At the r2SCAN with HSE06 band edges level, the V_Hf defect in orthorhombic Er2HfS5 in Pnma, orthorhombic (remark: further charges may be stable; 4f levels left out) shows a transition level above valence band (-2/-4) of 1.38 eV and a transition level below conduction band (-2/-4) of 0.69 eV.
According to r2SCAN+rVV10 with HSE06 band edges, the Li_Mg defect in tetragonal MgHg2CdTe4 in I-42m, tetragonal has a transition level above valence band (0/-1) of 0.03 eV and a transition level below conduction band (0/-1) of 1.08 eV.
At the r²SCAN level, Be on Ga's site next to Mn on Ga's site in wurtzite GaN in P63mc shows a transition level above valence band (+1/0) of 0.86 eV, a transition level above valence band (0/-1) of 1.26 eV and a transition level above valence band (-1/-2) of 1.94 eV.
At the HSE06 level, the V_Se defect in cubic ruthenium diselenide in Pa-3, cubic shows a transition level above valence band (+2/+1) of 0.43 eV, a transition level below conduction band (+2/+1) of 0.83 eV, a transition level above valence band (+1/0) of 0.62 eV and a transition level below conduction band (+1/0) of 0.64 eV.
According to HSE06, Cu on Al's site in amorphous Al2SiO5 (mean over sites) (remark: this method failed its lab check; a learned potential made the glass; HSE06 spreads holes too much in silica; the carrier often lies away from the defect) has a transition level above valence band (+1/0) of 0.56 eV and a transition level below conduction band (+1/0) of 5.17 eV.
At the r2SCAN+rVV10 with HSE06 band edges level, F on Te's site in CdZnTe2 in P3m1 (site 1a at 0 0 0.38) shows a transition level above valence band (+1/-1) of 1.09 eV and a transition level below conduction band (+1/-1) of 0.59 eV.
According to HSE06, Cu on Zn's site next to Na on Zn's site in wurtzite ZnO in P63mc has a transition level above valence band (0/-1) of 0.70 eV and a transition level below conduction band (0/-1) of 1.83 eV.
According to HSE06, the P_Si defect in tetragonal cadmium silicon diphosphide in I-42d, tetragonal (remark: further charges may be stable) has a transition level above valence band (+1/-1) of 1.85 eV and a transition level below conduction band (+1/-1) of 0.17 eV.
At the r2SCAN+rVV10 with HSE06 band edges level, the Nd_Cd defect in rhombohedral ordered Cd0.5Zn0.5Se in R3m, rhombohedral (remark: 4f levels left out) shows a transition level above valence band (+1/0) of 1.71 eV and a transition level below conduction band (+1/0) of 0.02 eV.
According to HSE06, the S_O defect in thortveitite-type dizinc pyrophosphate (site 8j at 0.22 0.15 0.22) has a transition level above valence band (+2/0) of 1.49 eV, a transition level below conduction band (+2/0) of 4.44 eV, a transition level above valence band (0/-2) of 5.04 eV and a transition level below conduction band (0/-2) of 0.89 eV.
At the r2SCAN with HSE06 band edges level, the V_Ga defect in monoclinic Cu2Ga2SeS3 in C2, monoclinic (remark: further charges may be stable) shows a transition level above valence band (0/-1) of 0.26 eV, a transition level below conduction band (0/-1) of 1.68 eV, a transition level above valence band (-1/-2) of 0.45 eV, a transition level below conduction band (-1/-2) of 1.48 eV, a transition level above valence band (-2/-3) of 0.86 eV and a transition level below conduction band (-2/-3) of 1.07 eV.
At the HSE06 level, the As_i defect in monoclinic InGa2As3 in Cc, monoclinic shows a transition level above valence band (+1/0) of 0.80 eV and a transition level below conduction band (+1/0) of 0.21 eV.
At the HSE06 level, interstitial H in KIO4 in I41/a (remark: further charges may be stable) shows a transition level above valence band (+1/-1) of 2.86 eV and a transition level below conduction band (+1/-1) of 1.58 eV.
At the HSE06 level, the Cl_S defect in triclinic discandium trisulfide in P-1, triclinic (site 2i at 0.35 0.22 0.38) shows a transition level above valence band (+1/0) of 2.19 eV and a transition level below conduction band (+1/0) of 0.04 eV.
At the r2SCAN with HSE06 band edges level, the Be_Zr defect in ferroelectric orthorhombic zirconium(IV) oxide (remark: further charges may be stable) shows a transition level above valence band (0/-2) of 1.50 eV and a transition level below conduction band (0/-2) of 3.99 eV.
According to HSE06, the N_Se defect in monoclinic SiSeS in C2/m, monoclinic (remark: further charges may be stable) has a transition level above valence band (0/-1) of 0.99 eV and a transition level below conduction band (0/-1) of 2.15 eV.
According to HSE06, the (F_O–O_i) defect complex in hexagonal lanthanum sesquioxide in P-3m1, trigonal (remark: the host may rearrange around F_O–O_i(+1); F_O–O_i(-1) has rearranged away from the named sites) has a transition level above valence band (+1/-1) of 1.67 eV and a transition level below conduction band (+1/-1) of 3.64 eV.
According to r2SCAN+rVV10 with HSE06 band edges, the Si_B defect in orthorhombic BaB2Se4 in Cccm, orthorhombic (remark: further charges may be stable) has a transition level above valence band (+1/-1) of 2.21 eV and a transition level below conduction band (+1/-1) of 0.33 eV.
According to r2SCAN with HSE06 band edges, the Al_i defect in monoclinic ordered Sc0.125Al0.875N in Cm, monoclinic has a transition level above valence band (+1/0) of 4.34 eV and a transition level below conduction band (+1/0) of 1.01 eV.
According to r2SCAN with HSE06 band edges, the Li_Ca defect in monoclinic CaGeSiO5 in C2/c, monoclinic (remark: further charges may be stable) has a transition level above valence band (0/-1) of 1.55 eV and a transition level below conduction band (0/-1) of 4.17 eV.
According to PBE0, the (S_O–O_i) defect complex in monoclinic hafnium(IV) oxide in P21/c, monoclinic (remark: S_O–O_i(+4) has rearranged away from the named sites; S_O–O_i(+2) has rearranged away from the named sites) has a transition level above valence band (+4/+2) of 1.77 eV.
According to HSE06, the Li_i defect in alpha-diterbium trisulfide (remark: 4f levels left out) has a transition level above valence band (+1/0) of 1.30 eV and a transition level below conduction band (+1/0) of 0.02 eV.
According to r²SCAN, the Ni_i defect in a-SiN1.333 (mean over sites) (remark: the same calculation in HSE06 failed its lab check in oxides; a learned potential made the glass) has a transition level above valence band (+3/+2) of -0.83 eV, a transition level above valence band (+2/+1) of 0.35 eV and a transition level above valence band (+1/0) of 1.39 eV.
At the DD-RSH-CAM level, the Nb_Hf defect in orthorhombic perovskite strontium hafnium oxide in Pnma, orthorhombic shows a transition level above valence band (+1/0) of 4.83 eV, a transition level below conduction band (+1/0) of 2.38 eV, a transition level above valence band (0/-1) of 5.45 eV, a transition level below conduction band (0/-1) of 1.75 eV, a transition level above valence band (-1/-2) of 6.19 eV and a transition level below conduction band (-1/-2) of 1.02 eV.
According to r2SCAN with HSE06 band edges, the V_Ta defect in rhombohedral Na2Ta4O11 in R-3c, rhombohedral (site 6b at 0 0 0) has a transition level above valence band (0/-1) of 1.96 eV, a transition level below conduction band (0/-1) of 3.06 eV, a transition level above valence band (-1/-5) of 2.06 eV and a transition level below conduction band (-1/-5) of 2.96 eV.
According to DD-RSH-CAM, the H_i defect in tetragonal silver indium disulfide has a transition level above valence band (+1/0) of 2.04 eV and a transition level below conduction band (+1/0) of 0.02 eV.
According to HSE06, the Er_Li defect in cation-ordered rock salt trilithium niobate (remark: 4f levels left out) has a transition level above valence band (+2/+1) of 4.21 eV, a transition level below conduction band (+2/+1) of 1.43 eV, a transition level above valence band (+1/0) of 4.57 eV, a transition level below conduction band (+1/0) of 1.07 eV, a transition level above valence band (0/-1) of 4.87 eV and a transition level below conduction band (0/-1) of 0.77 eV.
At the DD-RSH-CAM level, the Zr_i defect in orthorhombic Ca2ZrO4 in Pbam, orthorhombic (remark: further charges may be stable) shows a transition level above valence band (+1/0) of 6.07 eV and a transition level below conduction band (+1/0) of 0.87 eV.
At the r2SCAN with HSE06 band edges level, the C_N defect in tetragonal MgHfN2 in I41/amd, tetragonal shows a transition level above valence band (+3/0) of 0.14 eV, a transition level below conduction band (+3/0) of 1.64 eV, a transition level above valence band (0/-1) of 0.66 eV and a transition level below conduction band (0/-1) of 1.12 eV.
According to DD-RSH-CAM, the C_O defect in orthorhombic potassium beryllium phosphate in Pna21, orthorhombic (site 4a at 0.01 0.59 0.01) has a transition level above valence band (+2/+1) of 3.54 eV, a transition level below conduction band (+2/+1) of 6.60 eV, a transition level above valence band (+1/0) of 6.19 eV, a transition level below conduction band (+1/0) of 3.95 eV, a transition level above valence band (0/-1) of 6.38 eV and a transition level below conduction band (0/-1) of 3.75 eV.
According to r2SCAN+rVV10 with HSE06 band edges, the F_Se defect in trigonal molybdenum sulfoselenide in P-3m1, trigonal has a transition level above valence band (+1/0) of 0.46 eV, a transition level below conduction band (+1/0) of 0.81 eV, a transition level above valence band (0/-1) of 1.24 eV and a transition level below conduction band (0/-1) of 0.03 eV.
According to r2SCAN+rVV10 with HSE06 band edges, Ag on Ca's site in CaAgBi in P63mc has a transition level above valence band (0/-1) of 0.00 eV and a transition level below conduction band (0/-1) of 0.12 eV.